- Sr$_{2}$Ga$_{2}$S$_{5}$ [Pbca]: r2SCAN volume of the unit cell 1698 Å³, number of formula units Z 8, volume per atom 23.59 Å³